{"formula": "hexagonal Al₅Ba₂Ca₃In", "sg": "P6̄m2", "xc": "r2SCAN", "ε2^inter(0.5 eV)": 70, "ε2^inter(0.75 eV)": 53, "ε2^inter(1 eV)": 41, "ε2^inter(1.25 eV)": 25, "ε2^inter(1.5 eV)": 16, "ε2^inter(2 eV)": 16}
{"formula": "tetragonal Ga₁₁Ti₄Zn", "sg": "P4mm", "xc": "r2SCAN", "ε2^inter(0.5 eV)": 29, "ε2^inter(0.75 eV)": 30, "ε2^inter(1 eV)": 32, "ε2^inter(1.25 eV)": 28, "ε2^inter(1.5 eV)": 27, "ε2^inter(2 eV)": 29}